According to r²SCAN, RuRhAl2 [Fm-3m] has an absorption cross section per unit volume of a small sphere in water from 400 to 700 nm of 17 μm²/μm³ and an absorption cross section per unit volume of a small sphere in water from 700 to 1350 nm of 12 μm²/μm³. According to r²SCAN, Sr4Pt2Ag [R-3m] has an absorption cross section per unit volume of a small sphere in water from 400 to 700 nm of 28 μm²/μm³ and an absorption cross section per unit volume of a small sphere in water from 700 to 1350 nm of 8.9 μm²/μm³. At the r²SCAN level, Zr2FeIr [Fm-3m] shows an absorption cross section per unit volume of a small sphere in water from 400 to 700 nm of 13 μm²/μm³ and an absorption cross section per unit volume of a small sphere in water from 700 to 1350 nm of 5.1 μm²/μm³. At the r²SCAN level, Ca2Ir4InSn3 [P-4m2] shows an absorption cross section per unit volume of a small sphere in water from 400 to 700 nm of 22 μm²/μm³ and an absorption cross section per unit volume of a small sphere in water from 700 to 1350 nm of 5.2 μm²/μm³. At the r²SCAN level, Y2Sn [Pnma] shows an absorption cross section per unit volume of a small sphere in water from 400 to 700 nm of 17 μm²/μm³ and an absorption cross section per unit volume of a small sphere in water from 700 to 1350 nm of 5.6 μm²/μm³. At the r²SCAN level, TaH [Cccm] shows an absorption cross section per unit volume of a small sphere in water from 400 to 700 nm of 15 μm²/μm³ and an absorption cross section per unit volume of a small sphere in water from 700 to 1350 nm of 5.4 μm²/μm³. According to r²SCAN, Zr2Se2S [C2/m] has an absorption cross section per unit volume of a small sphere in water from 400 to 700 nm of 21 μm²/μm³ and an absorption cross section per unit volume of a small sphere in water from 700 to 1350 nm of 14 μm²/μm³. At the r²SCAN level, V5Mo2Rh [I4/mmm] shows an absorption cross section per unit volume of a small sphere in water from 400 to 700 nm of 9.4 μm²/μm³ and an absorption cross section per unit volume of a small sphere in water from 700 to 1350 nm of 3.2 μm²/μm³. According to r²SCAN, Ba2AgAu4Ga3 [P-4m2] has an absorption cross section per unit volume of a small sphere in water from 400 to 700 nm of 26 μm²/μm³ and an absorption cross section per unit volume of a small sphere in water from 700 to 1350 nm of 5.2 μm²/μm³. At the r²SCAN level, YZr5Ru6 [Cmmm] shows an absorption cross section per unit volume of a small sphere in water from 400 to 700 nm of 11 μm²/μm³ and an absorption cross section per unit volume of a small sphere in water from 700 to 1350 nm of 4.5 μm²/μm³. At the r²SCAN level, BaMg2Ga2 [I4/mmm] shows an absorption cross section per unit volume of a small sphere in water from 400 to 700 nm of 21 μm²/μm³ and an absorption cross section per unit volume of a small sphere in water from 700 to 1350 nm of 6.5 μm²/μm³. At the r²SCAN level, SrGa2Ge2 [Pnma] shows an absorption cross section per unit volume of a small sphere in water from 400 to 700 nm of 7.6 μm²/μm³ and an absorption cross section per unit volume of a small sphere in water from 700 to 1350 nm of 2.5 μm²/μm³. According to r²SCAN, Y3NiGa5 [P-62m] has an absorption cross section per unit volume of a small sphere in water from 400 to 700 nm of 12 μm²/μm³ and an absorption cross section per unit volume of a small sphere in water from 700 to 1350 nm of 3.8 μm²/μm³. At the r²SCAN level, Pd6CuSb [P4/mmm] shows an absorption cross section per unit volume of a small sphere in water from 400 to 700 nm of 16 μm²/μm³ and an absorption cross section per unit volume of a small sphere in water from 700 to 1350 nm of 4.5 μm²/μm³. According to r²SCAN, TiIrPt2 [P4/mmm] has an absorption cross section per unit volume of a small sphere in water from 400 to 700 nm of 5.9 μm²/μm³ and an absorption cross section per unit volume of a small sphere in water from 700 to 1350 nm of 2.7 μm²/μm³. At the r²SCAN level, YV2Ge2 [I4/mmm] shows an absorption cross section per unit volume of a small sphere in water from 400 to 700 nm of 15 μm²/μm³ and an absorption cross section per unit volume of a small sphere in water from 700 to 1350 nm of 4.2 μm²/μm³. At the r²SCAN level, Ca2PtGe2 [P4/mbm] shows an absorption cross section per unit volume of a small sphere in water from 400 to 700 nm of 11 μm²/μm³ and an absorption cross section per unit volume of a small sphere in water from 700 to 1350 nm of 4.0 μm²/μm³. At the r²SCAN level, Pd8Ge2Se [C2/m] shows an absorption cross section per unit volume of a small sphere in water from 400 to 700 nm of 18 μm²/μm³ and an absorption cross section per unit volume of a small sphere in water from 700 to 1350 nm of 5.9 μm²/μm³. According to r²SCAN, Mg5Rh4Cu [P4/mmm] has an absorption cross section per unit volume of a small sphere in water from 400 to 700 nm of 24 μm²/μm³ and an absorption cross section per unit volume of a small sphere in water from 700 to 1350 nm of 4.9 μm²/μm³. According to r²SCAN, Ba3CaPd [Pm-3m] has an absorption cross section per unit volume of a small sphere in water from 400 to 700 nm of 45 μm²/μm³ and an absorption cross section per unit volume of a small sphere in water from 700 to 1350 nm of 8.6 μm²/μm³. At the r²SCAN level, Sr4InBi [Pmmn] shows an absorption cross section per unit volume of a small sphere in water from 400 to 700 nm of 19 μm²/μm³ and an absorption cross section per unit volume of a small sphere in water from 700 to 1350 nm of 5.4 μm²/μm³. According to r²SCAN, Ac3AgHg2 [Cmmm] has an absorption cross section per unit volume of a small sphere in water from 400 to 700 nm of 17 μm²/μm³ and an absorption cross section per unit volume of a small sphere in water from 700 to 1350 nm of 5.0 μm²/μm³. According to r²SCAN, SrRhGa3 [P63/mmc] has an absorption cross section per unit volume of a small sphere in water from 400 to 700 nm of 18 μm²/μm³ and an absorption cross section per unit volume of a small sphere in water from 700 to 1350 nm of 5.8 μm²/μm³. At the r²SCAN level, Sr2Au5Al3 [Ibam] shows an absorption cross section per unit volume of a small sphere in water from 400 to 700 nm of 24 μm²/μm³ and an absorption cross section per unit volume of a small sphere in water from 700 to 1350 nm of 3.8 μm²/μm³. According to r²SCAN, MgHf3Rh4 [R-3m] has an absorption cross section per unit volume of a small sphere in water from 400 to 700 nm of 15 μm²/μm³ and an absorption cross section per unit volume of a small sphere in water from 700 to 1350 nm of 9.6 μm²/μm³. At the r²SCAN level, Ta3Cr [P4/mmm] shows an absorption cross section per unit volume of a small sphere in water from 400 to 700 nm of 12 μm²/μm³ and an absorption cross section per unit volume of a small sphere in water from 700 to 1350 nm of 5.4 μm²/μm³. At the r²SCAN level, AuInSn2 [Cmcm] shows an absorption cross section per unit volume of a small sphere in water from 400 to 700 nm of 7.4 μm²/μm³ and an absorption cross section per unit volume of a small sphere in water from 700 to 1350 nm of 2.0 μm²/μm³. At the r²SCAN level, BaSr5Zn6 [Cmmm] shows an absorption cross section per unit volume of a small sphere in water from 400 to 700 nm of 38 μm²/μm³ and an absorption cross section per unit volume of a small sphere in water from 700 to 1350 nm of 7.2 μm²/μm³. According to r²SCAN, ZnTi6N4 [Cmcm] has an absorption cross section per unit volume of a small sphere in water from 400 to 700 nm of 17 μm²/μm³ and an absorption cross section per unit volume of a small sphere in water from 700 to 1350 nm of 5.2 μm²/μm³. At the r²SCAN level, Sc2Rh3Si [P63/mmc] shows an absorption cross section per unit volume of a small sphere in water from 400 to 700 nm of 12 μm²/μm³ and an absorption cross section per unit volume of a small sphere in water from 700 to 1350 nm of 3.8 μm²/μm³. At the r²SCAN level, YPd2Au8 [C2/m] shows an absorption cross section per unit volume of a small sphere in water from 400 to 700 nm of 19 μm²/μm³ and an absorption cross section per unit volume of a small sphere in water from 700 to 1350 nm of 5.4 μm²/μm³. According to r²SCAN, La2Cu4AlGe3 [P-4m2] has an absorption cross section per unit volume of a small sphere in water from 400 to 700 nm of 16 μm²/μm³ and an absorption cross section per unit volume of a small sphere in water from 700 to 1350 nm of 7.7 μm²/μm³.